Simulation summary

According to r2SCAN, tetragonal Nb2S [P4/nmm, no. 129] has a current spin polarization P (majority minus minority) of 0.00 %, a smallest unscreened plasma frequency for any polarisation direction of 2.33 eV, a maximum directional plasma frequency ωp,max of 4.16 eV, a ρ0λ of 16.0 10⁻¹⁶ Ω m², a ρλ along the best axis of 12.3 10⁻¹⁶ Ω m² and a worst-axis ρλ product of 39.3 10⁻¹⁶ Ω m². According to r2SCAN, hexagonal Sc2NS [P63/mmc, no. 194] has a current spin polarization P (majority minus minority) of 0.00 %, a smallest unscreened plasma frequency for any polarisation direction of 1.55 eV, a maximum directional plasma frequency ωp,max of 4.56 eV, a ρ0λ of 15.1 10⁻¹⁶ Ω m², a ρλ along the best axis of 10.7 10⁻¹⁶ Ω m² and a worst-axis ρλ product of 83.1 10⁻¹⁶ Ω m².